Formula, Symmetry, Method, Result
Tl2CdGeO4, I-4, MACE-MPA-0 (machine-learned potential), unit-cell volume (16 atoms) 297.9 Å³
delafossite ScCuO2, R-3m, r2SCAN0, "conventional cell volume (hexagonal axes, 12 atoms) 151.5 Å³"